compound & space group & method & remark & result \\
\hline
ScAl9N10 & P3m1 & DFT (r2SCAN) & - & conventional cell volume 212.4 Å³; number of atoms in the cell 20 \\
In₂Ga₂N₃As & R3m & vdW-DF-C09 & - & conventional cell volume (hexagonal axes, Z = 3) 394.3 Å³ \\
Ag3AsS2Te2 & C2 & DFT (PBEsol) & - & conventional cell volume 386.8 Å³; number of atoms in the cell 16 \\
Ca₂Cu₃Mn₃Tc₈O₂₄ & Pmmm & r²SCAN+U & - & conventional cell volume 432.8 Å³; number of formula units Z 1 \\
TaWGa₆ & C2/m & SevenNet-l3i5 (machine-learned potential) & - & conventional cell volume (Z = 2) 248.2 Å³ \\
GaPO₄ (gallium orthophosphate) & I-4 & DFT (PBEsol) & - & conventional cell volume (Z = 2) 180.4 Å³ \\
Ni₇Ge₂Si₂ & P3m1 & DFT (PBEsol) & - & conventional cell volume 127.9 Å³; number of formula units Z 1 \\
EuHgBi₂ & I4/mmm & r²SCAN+rVV10 & - & conventional cell volume (Z = 4) 455.8 Å³ \\
KBaHgBi & F-43m & DFT (PBEsol) & - & conventional cell volume 565.4 Å³; number of formula units Z 4; volume per atom 35.34 Å³ \\
rock-salt ZrN & Fm-3m & LAK & - & conventional cell volume 98.94 Å³; number of atoms in the cell 8 \\
Ga₂AlIn₂N₅ & R3m & DFT (r2SCAN) & - & conventional cell volume (hexagonal axes, 30 atoms) 384.5 Å³ \\
Hf₂FeSi & Pmmn & hybrid DFT (HSE06) & doubtful & conventional cell volume (8 atoms) 141.0 Å³ \\
AlRhH₆ & R-3m & MS0 & - & conventional cell volume (hexagonal axes, 24 atoms) 160.4 Å³ \\
LaPdIn₂Si & Imm2 & optB88-vdW & - & conventional cell volume (Z = 2) 228.6 Å³ \\
GaOCl (gallium oxychloride) & Pca2₁ & r²SCAN+rVV10 & - & conventional cell volume (12 atoms) 234.1 Å³ \\
Sb2S5 & C2/m & DFT (PBEsol) & - & conventional cell volume 319.5 Å³; number of formula units Z 2 \\
Ga₅P₃As₂ & C2 & DFT (r2SCAN) & - & conventional cell volume (20 atoms) 423.6 Å³; volume per atom 21.18 Å³ \\
RbNa₄CuO₂Se & P4/mmm & r²SCAN+D3(BJ) & - & conventional cell volume 191.7 Å³; number of atoms in the cell 9 \\
La₂Zn₆PbSi₃ & P-6m2 & DFT (r2SCAN) & - & conventional cell volume 235.1 Å³; number of formula units Z 1; volume per atom 19.59 Å³ \\
AlICl₆ & C2/m & r²SCAN+D4 & - & conventional cell volume (32 atoms) 992.0 Å³ \\
Na₂UPu₂S₆ & C2/m & r²SCAN+rVV10 & - & conventional cell volume (22 atoms) 554.0 Å³ \\
CaNi4Si2 & P42/mnm & DFT (r2SCAN) & - & conventional cell volume (14 atoms) 185.1 Å³ \\
TiV₄Mo & F-43m & CHGNet 0.3.0 (machine-learned potential) & - & conventional cell volume (Z = 4) 346.4 Å³; volume per atom 14.43 Å³ \\
Ba2AuGa3Al4 & P-4m2 & DFT (r2SCAN) & - & conventional cell volume 226.7 Å³; number of atoms in the cell 10 \\
YO(NO3) & C2/m & HSE06+D3 & - & conventional cell volume (24 atoms) 312.2 Å³ \\
NaSe & R3m & DFT (PBEsol) & - & conventional cell volume (hexagonal axes, 12 atoms) 303.9 Å³ \\
Li₂AgSn & F-43m & PET-OMAD-S (machine-learned potential) & - & conventional cell volume 272.0 Å³; number of formula units Z 4 \\
Cu₁₃Mg₆Co₃RhSb₃O₂₆ & R3 & r²SCAN+U & - & conventional cell volume (hexagonal axes, 156 atoms) 1767 Å³ \\
Na₂TlPO₄ & I-42m & DFT (r2SCAN) & - & conventional cell volume 230.4 Å³; number of atoms in the cell 16 \\
In2O & Pn-3m & PBE+D3(BJ) & - & conventional cell volume (Z = 2) 132.8 Å³; volume per atom 22.13 Å³ \\
Ta₃Co₃Rh₂ & Amm2 & hybrid DFT (HSE06) & - & conventional cell volume (16 atoms) 220.4 Å³ \\
Rh3SnH & Pm-3m & DFT (r2SCAN) & - & conventional cell volume 62.45 Å³; number of atoms in the cell 5; volume per atom 12.49 Å³ \\